We ran r2SCAN with HSE06 band edges on Ni on InAlAs2(001) (remark: this method failed a lab check: a barrier's change between two contacts on one III–V crystal; this method failed a lab check: a barrier's change between two nitrides or other such compounds on Si or Ge) and found that its electron Schottky barrier is 0.615 eV and its hole Schottky barrier is 0.745 eV.
When orthorhombic Rh5Sn3 (Cmmm) is calculated with WC (remark: doubtful: it includes the strain energy of another functional's geometry), the ΔE_f is -0.38 eV/atom.
When O vacancy in RbHSO4 (Pc) is calculated with HSE (remark: further charges may be stable), the (2+/1+) level relative to the valence band maximum is 1.09 eV, the (2+/1+) level's depth below the conduction band minimum is 6.28 eV, the (1+/0) level relative to the valence band maximum is 1.52 eV and the (1+/0) level's depth below the conduction band minimum is 5.85 eV.
When orthorhombic BaNdAgS3 (Cmcm) is calculated with r2SCAN+rVV10, the DOS-weighted average of E − E_VBM over occupied S 3p states is -2.04 eV.
We ran r²SCAN on PtGe (C2/m) and found that its principal component of the electric field gradient at the germanium site is 7.04 ×10²¹ V/m², its asymmetry parameter of the electric field gradient at Ge is 0.27, its unsigned quadrupole coupling constant (QCC) of Ge is 33.4 MHz and its highest nuclear quadrupole resonance frequency of germanium is 5.53 MHz.
We ran r²SCAN on tetragonal Ti4MnBe3 (P4/mmm) and found that its ħω_p is 2.66 eV, its rms electron group velocity at E_F is 3.05 ×10⁵ m/s, its figure of merit ρ_0λ is 22.7 ×10⁻¹⁶ Ω m², its lowest Drude plasma frequency is 1.46 eV, its maximum plasma frequency is 3.10 eV and its best-axis ρλ is 17.0 ×10⁻¹⁶ Ω m².
We ran SCAN on trigonal RuIrNiAl3 (P3m1) (lattice parameters set to RuCoNiAl3 values) and found that its electronic density of states near the Fermi level (within about 0.2 eV) is 0.387 states/eV per atom.
When P63/mmc Pt2B(0001) on F-43m GaAs(111)B is calculated with r2SCAN+rVV10 with HSE06 band edges (remark: this method failed a lab check: a barrier's change between two metals on one substrate), the electron Schottky barrier is 0.91 eV and the hole Schottky barrier is 0.39 eV.
We ran HSE on tetragonal SrCaF4 (P4/mmm) and found that its calculated min. direct gap is 9.08 eV and its calculated band gap including spin-orbit coupling is 9.05 eV.
When monoclinic BiSb3Se6(10-3) surface (P21/m) is calculated with r2SCAN+rVV10, the surface energy γ is 0.25 J/m².
When orthorhombic Ga4AlP4As (Imm2) ((010) in-plane biaxial strain of +1.6%, no out-of-plane cell relaxation) is calculated with DD-r2SCANH, the calculated smallest valence-to-conduction band gap at the same k-point is 2.203 eV.
We ran r2SCAN+rVV10 with HSE06 band edges on tetragonal CsAgO(101) with a body-centered cubic Nb(110) overlayer (remark: this method failed a lab check: a barrier's change between two metals on one substrate) and found that its electron Schottky barrier is 0.54 eV and its hole Schottky barrier is 2.20 eV.
When monoclinic Y5CuSe4 (C2/m) is calculated with r²SCAN, the ħω_p is 2.08 eV, the rms electron group velocity at E_F is 3.21 ×10⁵ m/s, the figure of merit ρ_0λ is 39.8 ×10⁻¹⁶ Ω m², the lowest Drude plasma frequency is 1.80 eV, the maximum plasma frequency is 2.41 eV and the best-axis ρλ is 31.5 ×10⁻¹⁶ Ω m².
We ran r2SCAN+rVV10 on monoclinic AlCl3 (C2/m) (T = 600 K) and found that its median mean free path Λ of thermal energy carriers is 13 nm, its median group velocity v_g of the heat carriers is 2.9 km/s and its median relaxation time of heat-carrying phonons is 3.9 ps.
We ran r²SCAN on tetragonal BaMg2V2O8 (I41/acd) (T = 300 K) and found that its frequency at 50% cumulative lattice thermal conductivity is 54 1/cm and its frequency at 90% cumulative lattice thermal conductivity is 233 1/cm.
We ran r²SCAN on hexagonal Mn4SnSb3 (P-6m2) and found that its magnitude of the spin contribution to the tin magnetic moment in the presence of SOC is 0.21 μ_B, its magnitude of the spin contribution to the antimony magnetic moment in the presence of SOC is 0.16 μ_B and its total spin moment (SOC included) is 14.63 μB per formula unit.